Calculated properties

According to DFT-r2SCAN, BaNi$_{2}$AsP (I4mm) has an interband contribution to ε$_{2}$ at 3 eV of 5.1 and an interband contribution to ε$_{2}$ at 5 eV of 7.6.

According to DFT-r2SCAN, Hf2RuIn (P4/mmm) has an interband contribution to ε$_{2}$ at 0.5 eV of 23, an interband contribution to ε$_{2}$ at 0.75 eV of 21, an interband contribution to ε$_{2}$ at 1 eV of 18, an interband contribution to ε$_{2}$ at 1.25 eV of 20, an interband contribution to ε$_{2}$ at 1.5 eV of 28 and an interband contribution to ε$_{2}$ at 2 eV of 26.

According to DFT-r2SCAN, Ba$_{2}$NiCuZn$_{6}$ (Fm$\bar{3}$m) has an interband contribution to ε$_{2}$ at 3 eV of 11 and an interband contribution to ε$_{2}$ at 5 eV of 5.7.

According to DFT-r2SCAN, Ba$_{3}$Cu$_{2}$Zn (P4/mmm) has an interband contribution to ε$_{2}$ at 3 eV of 6.9 and an interband contribution to ε$_{2}$ at 5 eV of 4.3.

At the DFT-r2SCAN level, Sm$_{2}$ReC$_{2}$ (Pnma) shows an interband contribution to ε$_{2}$ at 3 eV of 9.8 and an interband contribution to ε$_{2}$ at 5 eV of 7.7.

At the DFT-r2SCAN level, MoNiRh (Imm2) shows an interband contribution to ε$_{2}$ at 3 eV of 33 and an interband contribution to ε$_{2}$ at 5 eV of 10.

At the DFT-r2SCAN level, Ni$_{2}$Cu$_{7}$Zn$_{3}$ (I4/mmm) shows an interband contribution to ε$_{2}$ at 0.5 eV of 67, an interband contribution to ε$_{2}$ at 0.75 eV of 18, an interband contribution to ε$_{2}$ at 1 eV of 14, an interband contribution to ε$_{2}$ at 1.25 eV of 16, an interband contribution to ε$_{2}$ at 1.5 eV of 17 and an interband contribution to ε$_{2}$ at 2 eV of 13.

According to DFT-r2SCAN, NbW$_{5}$ (Cmmm) has an interband contribution to ε$_{2}$ at 0.5 eV of 24, an interband contribution to ε$_{2}$ at 0.75 eV of 22, an interband contribution to ε$_{2}$ at 1 eV of 31, an interband contribution to ε$_{2}$ at 1.25 eV of 33, an interband contribution to ε$_{2}$ at 1.5 eV of 30 and an interband contribution to ε$_{2}$ at 2 eV of 24.

According to DFT-r2SCAN, Y3CoC4 (P-1) has an interband contribution to ε$_{2}$ at 3 eV of 8.6 and an interband contribution to ε$_{2}$ at 5 eV of 4.9.

At the DFT-r2SCAN level, BaPdGe$_{2}$ (Cmcm) shows an interband contribution to ε$_{2}$ at 0.5 eV of 44, an interband contribution to ε$_{2}$ at 0.75 eV of 31, an interband contribution to ε$_{2}$ at 1 eV of 19, an interband contribution to ε$_{2}$ at 1.25 eV of 16, an interband contribution to ε$_{2}$ at 1.5 eV of 13 and an interband contribution to ε$_{2}$ at 2 eV of 11.

At the DFT-r2SCAN level, Fe4Pt5 (I4/mmm) shows an interband contribution to ε$_{2}$ at 3 eV of 17 and an interband contribution to ε$_{2}$ at 5 eV of 6.3.

At the DFT-r2SCAN level, Pd3ZnB (No. 9) shows an interband contribution to ε$_{2}$ at 3 eV of 12 and an interband contribution to ε$_{2}$ at 5 eV of 6.8.

At the DFT-r2SCAN level, Mg$_{3}$ZnGa$_{3}$ (C2/m) shows an interband contribution to ε$_{2}$ at 3 eV of 16 and an interband contribution to ε$_{2}$ at 5 eV of 3.0.

At the DFT-r2SCAN level, MgAu$_{8}$Al$_{2}$ (C2/m) shows an interband contribution to ε$_{2}$ at 0.5 eV of 105, an interband contribution to ε$_{2}$ at 0.75 eV of 73, an interband contribution to ε$_{2}$ at 1 eV of 55, an interband contribution to ε$_{2}$ at 1.25 eV of 37, an interband contribution to ε$_{2}$ at 1.5 eV of 26 and an interband contribution to ε$_{2}$ at 2 eV of 16.

According to DFT-r2SCAN, BaCuAuP (P4/nmm) has an interband contribution to ε$_{2}$ at 0.5 eV of 34, an interband contribution to ε$_{2}$ at 0.75 eV of 11, an interband contribution to ε$_{2}$ at 1 eV of 9.1, an interband contribution to ε$_{2}$ at 1.25 eV of 7.7, an interband contribution to ε$_{2}$ at 1.5 eV of 7.9 and an interband contribution to ε$_{2}$ at 2 eV of 7.6.

At the DFT-r2SCAN level, Tm$_{2}$Ni$_{2}$Al (Immm) shows an interband contribution to ε$_{2}$ at 0.5 eV of 70, an interband contribution to ε$_{2}$ at 0.75 eV of 45, an interband contribution to ε$_{2}$ at 1 eV of 33, an interband contribution to ε$_{2}$ at 1.25 eV of 26, an interband contribution to ε$_{2}$ at 1.5 eV of 21 and an interband contribution to ε$_{2}$ at 2 eV of 18.

According to DFT-r2SCAN, Rh$_{6}$Al$_{2}$B (Fm$\bar{3}$m) has an interband contribution to ε$_{2}$ at 3 eV of 13 and an interband contribution to ε$_{2}$ at 5 eV of 6.7.

At the DFT-r2SCAN level, MgAu2Ga3 (Immm) shows an interband contribution to ε$_{2}$ at 3 eV of 14 and an interband contribution to ε$_{2}$ at 5 eV of 4.0.

At the DFT-r2SCAN level, BaMg$_{7}$Al$_{5}$ (Imm2) shows an interband contribution to ε$_{2}$ at 3 eV of 8.5 and an interband contribution to ε$_{2}$ at 5 eV of 2.1.

According to DFT-r2SCAN, Ti$_{2}$RuIr (Fm$\bar{3}$m) has an interband contribution to ε$_{2}$ at 3 eV of 31 and an interband contribution to ε$_{2}$ at 5 eV of 16.

At the DFT-r2SCAN level, TaNb$_{4}$Sb$_{4}$ (I4/m) shows an interband contribution to ε$_{2}$ at 0.5 eV of 54, an interband contribution to ε$_{2}$ at 0.75 eV of 38, an interband contribution to ε$_{2}$ at 1 eV of 35, an interband contribution to ε$_{2}$ at 1.25 eV of 30, an interband contribution to ε$_{2}$ at 1.5 eV of 25 and an interband contribution to ε$_{2}$ at 2 eV of 19.

At the DFT-r2SCAN level, CaNi$_{3}$B$_{2}$ (P6$_{4}$22) shows an interband contribution to ε$_{2}$ at 0.5 eV of 95, an interband contribution to ε$_{2}$ at 0.75 eV of 48, an interband contribution to ε$_{2}$ at 1 eV of 31, an interband contribution to ε$_{2}$ at 1.25 eV of 23, an interband contribution to ε$_{2}$ at 1.5 eV of 23 and an interband contribution to ε$_{2}$ at 2 eV of 22.

According to DFT-r2SCAN, Sr$_{2}$MgIr$_{4}$Sn$_{3}$ (P$\bar{4}$m2) has an interband contribution to ε$_{2}$ at 3 eV of 9.4 and an interband contribution to ε$_{2}$ at 5 eV of 4.6.

According to DFT-r2SCAN, Y$_{5}$IrCu$_{4}$ (P4/mmm) has an interband contribution to ε$_{2}$ at 0.5 eV of 82, an interband contribution to ε$_{2}$ at 0.75 eV of 42, an interband contribution to ε$_{2}$ at 1 eV of 21, an interband contribution to ε$_{2}$ at 1.25 eV of 12, an interband contribution to ε$_{2}$ at 1.5 eV of 8.3 and an interband contribution to ε$_{2}$ at 2 eV of 7.2.

At the DFT-r2SCAN level, Zr$_{4}$InSbN$_{2}$ (P$\bar{6}$m2) shows an interband contribution to ε$_{2}$ at 0.5 eV of 61, an interband contribution to ε$_{2}$ at 0.75 eV of 37, an interband contribution to ε$_{2}$ at 1 eV of 30, an interband contribution to ε$_{2}$ at 1.25 eV of 28, an interband contribution to ε$_{2}$ at 1.5 eV of 24 and an interband contribution to ε$_{2}$ at 2 eV of 21.

According to DFT-r2SCAN, VRh$_{2}$Cu (Fm$\bar{3}$m) has an interband contribution to ε$_{2}$ at 3 eV of 23 and an interband contribution to ε$_{2}$ at 5 eV of 7.0.

According to DFT-r2SCAN, BaNb3S6 (P63/mcm) has an interband contribution to ε$_{2}$ at 3 eV of 8.0 and an interband contribution to ε$_{2}$ at 5 eV of 11.

At the DFT-r2SCAN level, CaPb2PtO6 (Cmmm) shows an interband contribution to ε$_{2}$ at 0.5 eV of 2.4, an interband contribution to ε$_{2}$ at 0.75 eV of 4.7, an interband contribution to ε$_{2}$ at 1 eV of 6.4, an interband contribution to ε$_{2}$ at 1.25 eV of 6.3, an interband contribution to ε$_{2}$ at 1.5 eV of 4.9 and an interband contribution to ε$_{2}$ at 2 eV of 4.6.

At the DFT-r2SCAN level, Mn2FeSi (I4/mmm) shows an interband contribution to ε$_{2}$ at 3 eV of 17 and an interband contribution to ε$_{2}$ at 5 eV of 8.6.

According to DFT-r2SCAN, TaIrPd$_{2}$ (Amm2) has an interband contribution to ε$_{2}$ at 3 eV of 29 and an interband contribution to ε$_{2}$ at 5 eV of 11.

At the DFT-r2SCAN level, CaPd5In2 (I4/mmm) shows an interband contribution to ε$_{2}$ at 3 eV of 8.1 and an interband contribution to ε$_{2}$ at 5 eV of 6.4.

According to r2SCAN+rVV10, C$_{20}$H$_{20}$F$_{6}$O$_{4}$PS$_{12}$ (P$\bar{1}$) has an interband contribution to ε$_{2}$ at 0.5 eV of 0.02, an interband contribution to ε$_{2}$ at 0.75 eV of 0.00, an interband contribution to ε$_{2}$ at 1 eV of 0.00, an interband contribution to ε$_{2}$ at 1.25 eV of 0.93, an interband contribution to ε$_{2}$ at 1.5 eV of 0.60 and an interband contribution to ε$_{2}$ at 2 eV of 0.15.